DFT results

Fr2NiSe2 [Immm] was studied in r²SCAN+rVV10, where its distance to the convex hull equals 45 meV/atom, its calculated density equals 6.97 g/cm^3 and its formation energy with SOC equals -0.903 eV/atom. Na2OsF6 [P-31m] was studied in r2SCAN, where its distance to the convex hull equals 30 meV/atom, its cohesive energy Ec equals 4.16 eV/atom, its calculated density equals 4.92 g/cm^3 and its formation energy with SOC equals -2.437 eV/atom. Within r²SCAN+rVV10, Rb3I2Cl [P-3m1] is found to have a distance to the convex hull of 13 meV/atom, a cohesive energy Ec of 3.01 eV/atom, a calculated density of 3.46 g/cm^3 and a formation energy with SOC of -1.878 eV/atom. Within r²SCAN+rVV10, ScGa2Cl5 [C2/c] is found to have a distance to the convex hull of 89 meV/atom, a cohesive energy Ec of 3.74 eV/atom and a calculated density of 3.03 g/cm^3. C12H14N2 [P21] was studied in r²SCAN+rVV10, where its distance to the convex hull equals 142 meV/atom, its cohesive energy Ec equals 4.87 eV/atom and its calculated density equals 1.26 g/cm^3. Within r²SCAN+rVV10, C11H6Li2N6O [Ima2] is found to have a distance to the convex hull of 317 meV/atom, a cohesive energy Ec of 5.21 eV/atom and a calculated density of 1.27 g/cm^3. Within r²SCAN+rVV10, BaSr8As6 [R-3] is found to have a distance to the convex hull of 24 meV/atom, a cohesive energy Ec of 3.74 eV/atom and a calculated density of 4.31 g/cm^3. Within r²SCAN+rVV10, C16H10Fe4O12S4 [P-1] is found to have a distance to the convex hull of 272 meV/atom, a cohesive energy Ec of 5.15 eV/atom and a calculated density of 2.01 g/cm^3. Within r2SCAN, CuRhS2 [R-3m] is found to have a distance to the convex hull of 47 meV/atom, a cohesive energy Ec of 4.27 eV/atom and a calculated density of 5.27 g/cm^3. Within r2SCAN, Nd(SO4)Cl [P21/c] (remark: 4f levels left out) is found to have a distance to the convex hull of 0.0 meV/atom and a calculated density of 4.38 g/cm^3. orthorhombic copper(II) tantalate [Pmmm] was studied in r2SCAN, where its distance to the convex hull equals 2 meV/atom, its cohesive energy Ec equals 6.67 eV/atom, its calculated density equals 8.15 g/cm^3 and its formation energy with SOC equals -2.569 eV/atom. Within r²SCAN+U+rVV10, Tl2MnAcCl8 [P-1] is found to have a distance to the convex hull of 121 meV/atom, a calculated density of 4.87 g/cm^3 and a formation energy with SOC of -1.667 eV/atom. Within r2SCAN, Na3MnIn3S8 [R-3m] is found to have a distance to the convex hull of 35 meV/atom, a cohesive energy Ec of 3.49 eV/atom and a calculated density of 3.71 g/cm^3. Within r²SCAN+U, BaWF5 [C2/c] is found to have a distance to the convex hull of 109 meV/atom and a calculated density of 5.01 g/cm^3. Within r²SCAN+rVV10, NpBrClF [R3m] is found to have a distance to the convex hull of 17 meV/atom, a cohesive energy Ec of 5.04 eV/atom, a calculated density of 6.29 g/cm^3 and a formation energy with SOC of -2.822 eV/atom. CeIn2WO8 [Cmmm] was studied in r2SCAN, where its distance to the convex hull equals 41 meV/atom, its cohesive energy Ec equals 5.72 eV/atom, its calculated density equals 7.19 g/cm^3 and its formation energy with SOC equals -2.427 eV/atom. Within r²SCAN+rVV10, C12H22CdN4O14 [P-1] is found to have a distance to the convex hull of 100 meV/atom, a cohesive energy Ec of 4.60 eV/atom and a calculated density of 1.98 g/cm^3. Mg4HgI8 [C2/m] was studied in r²SCAN+rVV10, where its distance to the convex hull equals 56 meV/atom, its cohesive energy Ec equals 2.58 eV/atom, its calculated density equals 4.85 g/cm^3 and its formation energy with SOC equals -1.048 eV/atom. FrSc5Te8 [C2/m] was studied in r²SCAN+rVV10, where its distance to the convex hull equals 0.0 meV/atom, its calculated density equals 5.47 g/cm^3 and its formation energy with SOC equals -1.475 eV/atom. LiMnSc4S8 [Cm] was studied in r2SCAN, where its distance to the convex hull equals 81 meV/atom, its cohesive energy Ec equals 5.02 eV/atom and its calculated density equals 2.78 g/cm^3. Within r²SCAN+rVV10, MgSb2F8 [C2/m] is found to have a distance to the convex hull of 90 meV/atom, a cohesive energy Ec of 4.11 eV/atom, a calculated density of 4.36 g/cm^3 and a formation energy with SOC of -2.783 eV/atom. Tl2RhF6 [P-3m1] was studied in r2SCAN, where its distance to the convex hull equals 10 meV/atom, its cohesive energy Ec equals 3.58 eV/atom, its calculated density equals 7.18 g/cm^3 and its formation energy with SOC equals -1.883 eV/atom. Within r2SCAN, Li6PS5At [Cc] is found to have a distance to the convex hull of 0.0 meV/atom, a calculated density of 2.76 g/cm^3 and a formation energy with SOC of -1.181 eV/atom. Within r²SCAN+rVV10, KYGe2Cl8 [P-1] is found to have a distance to the convex hull of 60 meV/atom, a cohesive energy Ec of 3.72 eV/atom and a calculated density of 2.67 g/cm^3.